When cubic Ga3AlN4 (#215) is calculated with DFT-r2SCAN (remark: signs depend on the cell's orientation), the piezoelectric constant d14 is 2.3 pC/N.
We ran DFT-r2SCAN on tetragonal Na5Nd4Ge4O16F (#82) (remark: signs depend on the cell's orientation) and found that its piezoelectric constant d14 is -1.3 pC/N, its piezoelectric constant d15 is -1.1 pC/N, its piezoelectric constant d31 is -1.3 pC/N and its piezoelectric constant d36 is -5.5 pC/N.
We ran DFT-r2SCAN on orthorhombic PtGeS (#29) (remark: signs depend on the cell's orientation) and found that its piezoelectric constant d15 is 2.9 pC/N, its piezoelectric constant d24 is 0.2 pC/N, its piezoelectric constant d31 is 1.2 pC/N, its piezoelectric constant d32 is -1.1 pC/N and its piezoelectric constant d33 is 0.0 pC/N.
We ran r2SCAN+rVV10 and r2SCAN on monoclinic SnGe3S4 (#6) (remark: signs depend on the cell's orientation) and found that its piezoelectric constant d11 is 10.3 pC/N, its piezoelectric constant d12 is -1.8 pC/N, its piezoelectric constant d13 is -2.0 pC/N, its piezoelectric constant d15 is 3.7 pC/N, its piezoelectric constant d24 is 1.3 pC/N and its piezoelectric constant d26 is 6.8 pC/N.
When SrSi7N10 (Pc) is calculated with DFT-r2SCAN (remark: signs depend on the cell's orientation), the piezoelectric constant d11 is -0.1 pC/N, the piezoelectric constant d12 is 1.6 pC/N, the piezoelectric constant d13 is 0.9 pC/N, the piezoelectric constant d15 is 2.6 pC/N, the piezoelectric constant d24 is 1.0 pC/N and the piezoelectric constant d26 is 0.5 pC/N.
When Ta2Co2AlSb (I-42d) is calculated with DFT-r2SCAN (remark: signs depend on the cell's orientation), the piezoelectric constant d14 is 7.0 pC/N and the piezoelectric constant d36 is 6.9 pC/N.
When monoclinic Mg2Si2AsP3 (#5) is calculated with DFT-r2SCAN (remark: signs depend on the cell's orientation), the piezoelectric constant d34 is -3.4 pC/N and the piezoelectric constant d36 is -0.3 pC/N.
When Zr2(PO4)2(SO4) (Cc) is calculated with DFT-r2SCAN (remark: signs depend on the cell's orientation), the piezoelectric constant d11 is 0.9 pC/N, the piezoelectric constant d12 is -0.1 pC/N, the piezoelectric constant d13 is -0.3 pC/N, the piezoelectric constant d15 is -0.8 pC/N, the piezoelectric constant d24 is 1.7 pC/N and the piezoelectric constant d26 is 1.0 pC/N.
When orthorhombic BaGaF5 (#19) is calculated with DFT-r2SCAN (remark: signs depend on the cell's orientation), the piezoelectric constant d14 is 5.6 pC/N, the piezoelectric constant d25 is -1.4 pC/N and the piezoelectric constant d36 is 2.7 pC/N.
When triclinic ZnInGaSe2S2 (#1) is calculated with DFT-r2SCAN (remark: signs depend on the cell's orientation), the piezoelectric constant d21 is -0.3 pC/N, the piezoelectric constant d22 is 0.4 pC/N, the piezoelectric constant d23 is 0.2 pC/N, the piezoelectric constant d24 is 2.1 pC/N, the piezoelectric constant d25 is 4.2 pC/N and the piezoelectric constant d26 is -0.2 pC/N.
We ran DFT-r2SCAN on TiFeIrAl (F-43m) (remark: signs depend on the cell's orientation) and found that its piezoelectric constant d14 is -4.7 pC/N.
We ran r2SCAN and HSE06 on hexagonal Na6CoSe4 (#186) (remark: signs depend on the cell's orientation) and found that its piezoelectric constant d15 is 8.6 pC/N, its piezoelectric constant d31 is 6.0 pC/N and its piezoelectric constant d33 is -16.0 pC/N.
When tetragonal Ca4GeSe5 (#79) is calculated with r2SCAN+rVV10 and r2SCAN (remark: signs depend on the cell's orientation), the piezoelectric constant d14 is 6.5 pC/N, the piezoelectric constant d15 is -19.4 pC/N, the piezoelectric constant d31 is -1.3 pC/N and the piezoelectric constant d33 is -1.2 pC/N.
When monoclinic ScGa7N8 (#8) is calculated with DFT-r2SCAN (remark: signs depend on the cell's orientation), the piezoelectric constant d31 is -0.1 pC/N, the piezoelectric constant d32 is 0.4 pC/N, the piezoelectric constant d33 is -0.3 pC/N and the piezoelectric constant d35 is -3.4 pC/N.
When rhombohedral CdZnSe2 (#160) is calculated with r2SCAN+rVV10 and r2SCAN (remark: signs depend on the cell's orientation), the piezoelectric constant d15 is -4.8 pC/N, the piezoelectric constant d22 is -1.2 pC/N, the piezoelectric constant d31 is -1.4 pC/N and the piezoelectric constant d33 is 2.3 pC/N.
We ran DFT-r2SCAN on tetragonal Sc2Zr8O19 (#115) (remark: signs depend on the cell's orientation) and found that its piezoelectric constant d15 is -19.1 pC/N and its piezoelectric constant d31 is 0.2 pC/N.
We ran DFT-r2SCAN on tetragonal Cu4TiS4 (#121) (remark: signs depend on the cell's orientation) and found that its piezoelectric constant d14 is -4.2 pC/N and its piezoelectric constant d36 is -1.3 pC/N.
When monoclinic Mg4SiS6 (#9) is calculated with DFT-r2SCAN (remark: signs depend on the cell's orientation), the piezoelectric constant d11 is -7.6 pC/N, the piezoelectric constant d12 is 6.9 pC/N, the piezoelectric constant d13 is -0.4 pC/N, the piezoelectric constant d15 is -8.9 pC/N, the piezoelectric constant d24 is -17.2 pC/N and the piezoelectric constant d26 is 10.8 pC/N.
When rhombohedral CuAlP2Se6 (#146) is calculated with r2SCAN+rVV10 and r2SCAN (remark: signs depend on the cell's orientation), the piezoelectric constant d11 is 1.1 pC/N, the piezoelectric constant d14 is -4.3 pC/N, the piezoelectric constant d15 is 3.3 pC/N, the piezoelectric constant d22 is 0.1 pC/N, the piezoelectric constant d31 is -0.5 pC/N and the piezoelectric constant d33 is 2.1 pC/N.
When orthorhombic dilithium tartrate (#20) is calculated with r2SCAN+rVV10 and r2SCAN (remark: signs depend on the cell's orientation), the piezoelectric constant d14 is 10.7 pC/N, the piezoelectric constant d25 is -2.5 pC/N and the piezoelectric constant d36 is -2.7 pC/N.
When monoclinic GaAl2As3 (#9) is calculated with DFT-r2SCAN (remark: signs depend on the cell's orientation), the piezoelectric constant d31 is -0.6 pC/N, the piezoelectric constant d32 is -0.6 pC/N, the piezoelectric constant d33 is 1.2 pC/N and the piezoelectric constant d35 is 0.0 pC/N.
When monoclinic Be2Sn2As3P (#5) is calculated with DFT-r2SCAN (remark: signs depend on the cell's orientation), the piezoelectric constant d34 is 0.9 pC/N and the piezoelectric constant d36 is 0.8 pC/N.
We ran PBEsol+U on tetragonal NiCoTeO6 (#102) (remark: signs depend on the cell's orientation) and found that its piezoelectric constant d15 is 1.4 pC/N, its piezoelectric constant d31 is -0.1 pC/N and its piezoelectric constant d33 is 0.0 pC/N.
When orthorhombic Li2CdSiS4 (#31) is calculated with DFT-r2SCAN (remark: signs depend on the cell's orientation), the piezoelectric constant d15 is -9.5 pC/N, the piezoelectric constant d24 is -9.4 pC/N, the piezoelectric constant d31 is -2.1 pC/N, the piezoelectric constant d32 is -5.5 pC/N and the piezoelectric constant d33 is 6.8 pC/N.
We ran r2SCAN+rVV10 and r2SCAN on tetragonal AgAlSiSe4 (#82) (remark: signs depend on the cell's orientation) and found that its piezoelectric constant d14 is -6.6 pC/N, its piezoelectric constant d15 is -4.8 pC/N, its piezoelectric constant d31 is 0.8 pC/N and its piezoelectric constant d36 is -8.3 pC/N.
We ran DFT-r2SCAN on huntite-type yttrium gallium borate (remark: signs depend on the cell's orientation) and found that its piezoelectric constant d11 is 7.5 pC/N and its piezoelectric constant d14 is -11.1 pC/N.
We ran DFT-r2SCAN on BaSrNF (R3m) (remark: signs depend on the cell's orientation) and found that its piezoelectric constant d15 is -1.0 pC/N, its piezoelectric constant d22 is 4.0 pC/N, its piezoelectric constant d31 is -0.9 pC/N and its piezoelectric constant d33 is -6.7 pC/N.
When MgAl2SnO6 (R3) is calculated with DFT-r2SCAN (remark: signs depend on the cell's orientation), the piezoelectric constant d11 is -0.6 pC/N, the piezoelectric constant d14 is 0.9 pC/N, the piezoelectric constant d15 is 4.2 pC/N, the piezoelectric constant d22 is 0.8 pC/N, the piezoelectric constant d31 is -0.1 pC/N and the piezoelectric constant d33 is 4.3 pC/N.
When monoclinic InAl2As3 (#9) is calculated with r2SCAN+rVV10 and r2SCAN (remark: signs depend on the cell's orientation), the piezoelectric constant d31 is 0.1 pC/N, the piezoelectric constant d32 is 0.3 pC/N, the piezoelectric constant d33 is -0.4 pC/N and the piezoelectric constant d35 is -0.1 pC/N.
When triclinic IrSi3P2 (#1) is calculated with DFT-r2SCAN (remark: signs depend on the cell's orientation), the piezoelectric constant d21 is 0.5 pC/N, the piezoelectric constant d22 is -0.1 pC/N, the piezoelectric constant d23 is 0.0 pC/N, the piezoelectric constant d24 is 0.1 pC/N, the piezoelectric constant d25 is -0.2 pC/N and the piezoelectric constant d26 is -0.2 pC/N.
We ran DFT-r2SCAN on rhombohedral ScInS2 (#160) (remark: signs depend on the cell's orientation) and found that its piezoelectric constant d15 is 40.1 pC/N, its piezoelectric constant d22 is -7.3 pC/N, its piezoelectric constant d31 is 9.9 pC/N and its piezoelectric constant d33 is 40.0 pC/N.
We ran DFT-r2SCAN on PdSi3P4 (I-42m) (remark: signs depend on the cell's orientation) and found that its piezoelectric constant d14 is 9.6 pC/N and its piezoelectric constant d36 is 11.3 pC/N.